Simulation summary

r²SCAN gives monoclinic As6 Ga1 In5 in Cm a cell volume (24 atoms) of 660.5 Å³.

r²SCAN predicts that Cd2HgSe3 in Cc has a cell volume V (24 atoms) of 697.8 Å³.

r²SCAN predicts that orthorhombic Mg5 Pd1 Sr1 in Cmcm has a unit-cell volume (28 atoms) of 671.2 Å³.

MS-B86bl gives orthorhombic Li1 N1 O2 in Imm2 a unit cell volume of 88.54 Å³, a number of atoms in the cell of 8 and a volume per atom of 11.07 Å³.

HSE06 predicts that monoclinic Nb1 O5 V1 in P21/m has a volume of the conventional unit cell of 183.5 Å³, a number of atoms in the cell of 14 and a volume per atom of 13.11 Å³.

PBE gives Ni3Sn2 in Pnma a conventional cell volume (20 atoms) of 307.4 Å³.

r²SCAN+rVV10 gives monoclinic Cu1 In5 Te8 in C2 a unit cell volume of 950.6 Å³ and a number of atoms in the cell of 28.

r²SCAN gives tetragonal O6 Sn1 Sr2 Zr1 in P4/mbm a volume of the conventional unit cell of 271.7 Å³, a number of atoms in the cell of 20 and a volume per atom of 13.58 Å³.

r²SCAN gives tetragonal Ru1 Zn1 in P4/nmm a unit cell volume (Z = 2) of 54.00 Å³ and a volume per atom of 13.50 Å³.

PBE gives LaNi2SnPb in I4mm a cell volume V of 220.1 Å³ and a number of atoms in the cell of 10.

LDA predicts that monoclinic Al5 Ir1 Ti2 in C2/m has a cell volume V of 238.0 Å³ and a number of formula units Z of 2.

r²SCAN predicts that monoclinic Au2 Ca4 P1 Sb1 in P2/m has a unit-cell volume of 194.9 Å³ and a number of atoms in the cell of 8.

MS-B86bl predicts that monoclinic C3 Ge2 Si3 in Pm has a unit cell volume of 104.8 Å³, a number of atoms in the cell of 8 and a volume per atom of 13.10 Å³.

vdW-DF-C09 gives hexagonal hafnium(IV) sulfide in P63/mmc a cell volume (Z = 2) of 126.7 Å³.

r²SCAN+rVV10 predicts that rhombohedral As2 K1 Pa1 in R-3m has a volume of the unit cell (hexagonal axes) of 353.3 Å³, a number of formula units Z of 3 and a volume per atom of 29.44 Å³.

r²SCAN predicts that KNaY2Zr2O8 in P-421m has a unit-cell volume of 828.2 Å³, a number of atoms in the cell of 56 and a volume per atom of 14.79 Å³.

rev-vdW-DF2 gives hexagonal S1 Te1 W1 in P63mc a cell volume V of 127.4 Å³ and a number of formula units Z of 2.

r²SCAN predicts that RbFeF4 in P4/mmm has a unit cell volume (6 atoms) of 96.63 Å³.

PBE gives hexagonal tricesium bismuthide in P63/mmc a unit cell volume (Z = 2) of 468.0 Å³.

LDA predicts that tetragonal B1 O4 Sb1 in I-4 has a volume of the unit cell of 151.4 Å³ and a number of formula units Z of 2.

GFN1-xTB (tight binding) gives osbornite (titanium(III) nitride) a unit-cell volume of 73.40 Å³ and a number of atoms in the cell of 8.

r²SCAN gives Zr3CoGa in C2/m a unit cell volume (20 atoms) of 385.4 Å³.

revPBE+D3 predicts that trigonal S1 Se1 Zr1 in P3m1 has a volume of the conventional unit cell (Z = 1) of 66.72 Å³.

r²SCAN predicts that rhombohedral indium trifluoride in R-3c has a cell volume V (hexagonal axes, 24 atoms) of 354.0 Å³.